Computed values

hybrid DFT (HSE06) run on AlCsC2S3O3 (P1) finished: mean nearest-neighbor distance dNN(S) = 1.740 Å